InPb$_2$ (space group I4/mmm, no. 139) by PBEsol → conventional cell volume (6 atoms) 171.8 Å³